{"compound": "monoclinic Tl2HgO2", "space_group": "C2/m", "method": "rev-vdW-DF2", "cell volume V (10 atoms) [Å³]": 228.5}
{"compound": "hexagonal Mg6PdAl2", "space_group": "P-62m", "method": "DFT (r2SCAN)", "volume of the unit cell [Å³]": 174.8, "number of atoms in the cell": 9, "volume per atom [Å³]": 19.42}
{"compound": "HfTi2Mo3N6", "space_group": "P3m1", "method": "SevenNet-l3i5 (machine-learned potential)", "remark": "doubtful: it relaxed to a cell whose proportions differ from the given one's by over 8%", "unit cell volume [Å³]": 124.4, "number of atoms in the cell": 12, "volume per atom [Å³]": 10.36}
{"compound": "tetragonal HgInGa4Se8", "space_group": "P-42m", "method": "DFT (r2SCAN)", "unit cell volume (Z = 1) [Å³]": 373.8}
{"compound": "rhombohedral AgYTe2", "space_group": "R3m", "method": "vdW-DF-cx", "unit-cell volume (hexagonal axes, 12 atoms) [Å³]": 399.9}
{"compound": "tetragonal LiMnRhO4", "space_group": "P4122", "method": "hybrid DFT (HSE06)", "unit-cell volume [Å³]": 283.4, "number of formula units Z": 4}
{"compound": "SrSn2Bi", "space_group": "P4/mmm", "method": "DFT (r2SCAN)", "unit cell volume (4 atoms) [Å³]": 119.8}
{"compound": "monoclinic Hg3SeS2", "space_group": "Cc", "method": "r2SCAN+rVV10", "conventional cell volume [Å³]": 640.3, "number of formula units Z": 4}